{"formula": "BeTe", "sg": "F-43m", "case": "+1.5% biaxial strain in the (001) plane", "lab value": "unstrained BeTe (F-43m): refractive index = 2.65 (at 589 nm); unstrained BeTe (zinc blende, F-43m): electronic permittivity = 7 (298 K, infrared reflection)", "xc": "GGA-PBEsol", "average high-frequency dielectric constant": 7.515, "isotropic average of the lattice thermal conductivity tensor at 300 K [W m⁻¹ K⁻¹]": 78.73, "in-plane (⊥ c) lattice thermal conductivity at 300 K [W m⁻¹ K⁻¹]": 79.30, "κL along the c axis at 300 K [W m⁻¹ K⁻¹]": 77.58, "κl,avg (300 K, no isotope scattering) [W m⁻¹ K⁻¹]": 160.1, "isotropically averaged refractive index n(λ → ∞)": 2.741}
{"formula": "fluorite TiO2", "sg": "Fm-3m", "lab value": "TiO2 (anatase, I41/amd): refractive index = 2.55 (in air); TiO2 (rutile, P42/mnm): electronic permittivity = 7.37 (weighted mean over directions), size of the birefringence = 0.287 (visible)", "xc": "GGA-PBEsol", "average high-frequency dielectric constant": 10.03, "isotropically averaged refractive index n(λ → ∞)": 3.167, "double refraction (ne − no)": 0.000}